DFT results

Calculations on monoclinic SnGe₂O₆ (#5) with MACE-MPA-0 (machine-learned potential) yield a unit-cell volume (18 atoms) of 382.4 Å³ and a volume per atom of 21.24 Å³.
Calculations on monoclinic CsSr₂YBr₈ (cesium strontium yttrium bromide) (#10) with r2SCAN+rVV10 yield a conventional cell volume (12 atoms) of 458.8 Å³.
Calculations on monoclinic BiPSe₃ (#11) with PET-MAD-S 1.6 (machine-learned potential) (remark: doubtful: it relaxed to a cell whose proportions differ from the given one's by over 8%) yield a unit cell volume (10 atoms) of 268.5 Å³ and a volume per atom of 26.85 Å³.
Calculations on Cd8SSe7 (P3m1) with DFT-PBEsol yield a volume of the unit cell of 444.8 Å³ and a number of formula units Z of 1.
With DFT-PBEsol, we obtain for RuCu4Ag4 (I4/mmm) a unit cell volume (18 atoms) of 252.5 Å³.
Calculations on orthorhombic V-Ru-Ga compound V₂Ru₂Ga (#63) with DFT-PBEsol yield a unit cell volume of 263.1 Å³ and a number of atoms in the cell of 20.
With DFT-r2SCAN, we obtain for cubic Mg₅Pt₁₀Si₁₆ (magnesium platinum silicide) (#216) a volume of the conventional unit cell of 2004 Å³ and a number of atoms in the cell of 124.
With SevenNet-l3i5 (machine-learned potential), we obtain for cubic InBSF₄ (#216) a unit cell volume (Z = 4) of 385.0 Å³.